AuAl (space group P213), on the lattice of PdAl / HSE06 hybrid DFT / density of states within about 0.2 eV of the Fermi energy: 0.167 states/eV per atom
rhombohedral HfZrCS (space group R3m) / GAM / density of states within about 0.2 eV of the Fermi energy: 0.108 states/eV per atom
Ta4Cr3 (space group P6/mmm), +3.6% uniaxial strain along [0001] / HSE06 hybrid DFT / density of states within about 0.2 eV of the Fermi energy: 0.610 states/eV per atom / elastic strain energy: 18.52 meV/atom / axial stress under uniaxial loading (tensile positive): 10.64 GPa
orthorhombic Ru2Ni (space group Cmcm) / HSE06 hybrid DFT / density of states within about 0.2 eV of the Fermi energy: 0.745 states/eV per atom / polycrystalline shear modulus in the Voigt-Reuss-Hill approximation: 150.4 GPa / modulus of elasticity (Hill average): 387.6 GPa / Poisson's ratio (Voigt–Reuss–Hill average): 0.288 / longitudinal acoustic velocity (polycrystalline average): 6.585 km/s / transverse acoustic velocity v_T in polycrystalline form: 3.591 km/s